PBEsol+DMFT run on ZnIr2V in #123, biaxial ε∥ = -2%, (001) plane finished: electronic heat capacity coefficient γ = 8.444 mJ/(mol K²)
PBEsol+DMFT run on ScPtRhIn in F-43m finished: electronic heat capacity coefficient γ = 7.108 mJ/(mol K²)
DFT-r2SCAN run on PtZn with Pd substituted for 3 of the 10 Pt atoms finished: volume change on forming from the elements = -4.91 %, heat of formation = -0.6270 eV/atom, energy above competing phases = -0.0035 eV/atom
DFT-r2SCAN run on WNb in #227 finished: energy above hull = 0.0 meV/atom, cohesive energy = 7.26 eV/atom, states at Fermi level = 0.65 per eV per atom, unenhanced Sommerfeld coefficient = 3.06 mJ/(mol K²), density = 13.73 g/cm³, formation energy with spin-orbit coupling = -0.048 eV/atom